* Mn13Fe2 in P-1: DFT (r2SCAN) max. atomic moment 3.71 μ_B, μ_0M 0.00 T, absolute value of the spin polarization at E_F 0.00 %
* FeCoRhSbAs4 in P1: r2SCAN+rVV10 max. atomic moment 2.16 μ_B, μ_0M 0.00 T, absolute value of the spin polarization at E_F 0.00 %